First-principles data

formula; space group; theory; result
bcc Ta; -; revPBE; cell volume (2 atoms) 37.12 Å³
Hf6Ta2PbSnB14; #156; r2SCAN; "cell volume 276.2 Å³; number of formula units Z 1; volume per atom 11.51 Å³"
Sc6InN7; #148; r2SCAN; "cell volume (hexagonal axes) 485.3 Å³; number of formula units Z 3; volume per atom 11.56 Å³"
Ta2Mo3Ni; #166; r2SCAN; "cell volume (hexagonal axes) 284.5 Å³; number of atoms in the cell 18"